{"formula": "Mo5WFe2S8", "sg": "P1", "xc": "PBEsol+DMFT", "largest lasting moment of a d shell in the paramagnet [μB]": 3.016, "largest instantaneous moment of a d shell [μB]": 3.114}
{"formula": "Mn3Rh", "sg": "Pm-3m", "case": "+2.25% biaxial strain in the (001) plane", "xc": "PBEsol+DMFT", "largest lasting moment of a d shell in the paramagnet [μB]": 1.794, "largest instantaneous moment of a d shell [μB]": 2.667, "mass enhancement of the quasiparticles": 3.912}
{"formula": "TiC", "sg": "Immm", "case": "on the lattice of TiB", "xc": "PBEsol+DMFT", "largest lasting moment of a d shell in the paramagnet [μB]": 0.055, "largest instantaneous moment of a d shell [μB]": 1.480, "mass enhancement of the quasiparticles": 1.042}
{"formula": "Ni6PtSn", "sg": "P4/mmm", "xc": "PBEsol+DMFT", "largest lasting moment of a d shell in the paramagnet [μB]": 0.361, "largest instantaneous moment of a d shell [μB]": 1.059, "mass enhancement of the quasiparticles": 1.928}
{"formula": "SbNiF6", "sg": "R-3", "case": "at 6 GPa", "xc": "PBEsol+DMFT", "largest lasting moment of a d shell in the paramagnet [μB]": 1.900, "largest instantaneous moment of a d shell [μB]": 1.931}
{"formula": "Al4Ir2Mn", "case": "(0001) thin film, approximately 13 Å thick, indexed in the ordered unit cell, with In on the outermost Al sites", "xc": "PBEsol+DMFT", "largest lasting moment of a d shell in the paramagnet [μB]": 3.155, "largest instantaneous moment of a d shell [μB]": 3.366}
{"formula": "Cu3Pt2Co", "sg": "Pmmm", "case": "(001) in-plane biaxial strain of +0.5%", "xc": "PBEsol+DMFT", "largest lasting moment of a d shell in the paramagnet [μB]": 1.386, "largest instantaneous moment of a d shell [μB]": 1.812, "mass enhancement of the quasiparticles": 2.469}
{"formula": "Ni4Pt3Fe", "sg": "Immm", "xc": "PBEsol+DMFT", "largest lasting moment of a d shell in the paramagnet [μB]": 2.758, "largest instantaneous moment of a d shell [μB]": 2.932}
{"formula": "Co2Pt3Mn", "sg": "Pmm2", "xc": "PBEsol+DMFT", "largest lasting moment of a d shell in the paramagnet [μB]": 3.514, "largest instantaneous moment of a d shell [μB]": 3.694}
{"formula": "MnCo2Al", "sg": "Fm-3m", "xc": "PBEsol+DMFT", "largest lasting moment of a d shell in the paramagnet [μB]": 3.235, "largest instantaneous moment of a d shell [μB]": 3.459}
{"formula": "BaPd2Sb2", "sg": "I4/mmm", "case": "+1.2% uniaxial strain along [100]", "xc": "PBEsol+DMFT", "largest lasting moment of a d shell in the paramagnet [μB]": 0.019, "largest instantaneous moment of a d shell [μB]": 0.651, "mass enhancement of the quasiparticles": 1.014}
{"formula": "VB (vanadium monoboride)", "sg": "Pnma", "xc": "PBEsol+DMFT", "largest lasting moment of a d shell in the paramagnet [μB]": 0.060, "largest instantaneous moment of a d shell [μB]": 1.763, "mass enhancement of the quasiparticles": 1.179}